Simulation summary

tetragonal NbPt6In intermetallic in No. 123 was studied in DFT (r2SCAN), where its energy above hull equals 0.0 meV/atom, its cohesive energy equals 5.99 eV/atom, its states at Fermi level equals 0.15 per eV per atom, its unenhanced Sommerfeld coefficient equals 2.88 mJ/(mol K²), its density equals 17.96 g/cm³ and its formation energy with spin-orbit coupling equals -0.593 eV/atom.
Within DFT (r2SCAN), orthorhombic HoNiAl2 intermetallic in No. 63 is found to have an energy above hull of 0.0 meV/atom, a states at Fermi level of 0.39 per eV per atom, an unenhanced Sommerfeld coefficient of 3.64 mJ/(mol K²) and a density of 6.63 g/cm³.